Within r2SCAN+rVV10, Zn2Sn2SbAs3 (C2) (at 600 K) is found to have a lattice thermal conductivity κ_L of an individual 100 nm crystallite along the a axis of 3.2 W/m-K, a lattice thermal conductivity along the b axis within a single 100 nm grain of 3.1 W/m-K and a κ_L along c in a single 100 nm grain of 3.2 W/m-K.